Simulation summary

With r²SCAN, we obtain for Ruddlesden–Popper Na2Gd2Ti3O10 a calculated direct band gap of 2.57 eV. With HSE06, we obtain for CaTiN2 (#59) a calculated direct band gap of 1.84 eV and a bandgap calculated with spin–orbit coupling (SOC) of 1.84 eV.